Computed values

Formula; Symmetry; Theory; Unit-cell volume [Å³]; Number of atoms in the cell
PtCsGe; No. 194; r2SCAN meta-GGA; 183.8; 6